DFT results

* Mo2SiS6 (Cmm2): DFT-HSE06 calculated band gap 2.39 eV
* InAl3AsSb3 (Amm2): rev-vdW-DF2 bulk modulus 50 GPa
* RbBi(SCN)<sub>4</sub> (P2<sub>1</sub>2<sub>1</sub>2): DFT-r2SCAN electronic permittivity 3.97, ionic permittivity 9.28, refractive index 1.99, birefringence 0.346, reflectance below the gap 0.110, electronic polarisability 34.4 Å³ per formula unit
* RbBaHgBi (F-43m): DFT-r2SCAN formation energy -0.73 eV/atom
* Rb2CO3 (P21/c): DFT-r2SCAN highest polar longitudinal frequency 1493 cm-1
* MgZn7O8 (P3m1), Li on Zn's site, site 1b at 1/3 2/3 0.5: r²SCAN with HSE06 band edges (remark: further charges may be stable) unpaired electrons (charge 0) 1, unpaired electrons (charge -1) 0.00
* keatite silica, neutral oxygen monovacancy, site 8b at 0.14 0.21 0.15, O-rich: DFT-r2SCAN formation energy 5.46 eV
* AuSnSbTe<sub>3</sub> (P2<sub>1</sub>/m): WC (remark: doubtful: it includes the strain energy of another functional's geometry) formation energy -0.11 eV/atom